formula & space group & theory & result \\
\hline
MgPd$_{2}$In$_{3}$ intermetallic & Cmcm, no. 63 & r2SCAN & cell volume V 498.0 Å³; number of atoms in the cell 24; volume per atom 20.75 Å³ \\
Pb$_{3}$Hg$_{2}$S$_{4}$Se & I$\bar{4}$m2, no. 119 & r2SCAN & unit cell volume 647.8 Å³; number of formula units Z 2; volume per atom 32.39 Å³ \\
La5As2P2Sb & C2/m & MACE-MPA-0 (machine-learned potential) & unit cell volume 599.2 Å³; number of formula units Z 2 \\
CdAlCl$_{4}$ (cadmium aluminum chloride) & P$\bar{1}$, no. 2 & PET-MAD-S 1.6+D3(BJ) (machine-learned potential) & unit cell volume (Z = 2) 322.5 Å³ \\
Y$_{2}$H$_{2}$S & P$\bar{3}$m1, no. 164 & r2SCAN & unit-cell volume 77.40 Å³; number of atoms in the cell 5 \\
V2Mo15In2 & P4/mmm & r2SCAN & unit cell volume (Z = 1) 310.3 Å³ \\
Au4O(SO4) & P-4 & r2SCAN & unit-cell volume 200.1 Å³; number of formula units Z 1 \\
Hg$_{4}$SnSeTe$_{4}$ & R3m, no. 160 & PET-OMAD-S (machine-learned potential) & conventional cell volume (hexagonal axes, 30 atoms) 802.6 Å³ \\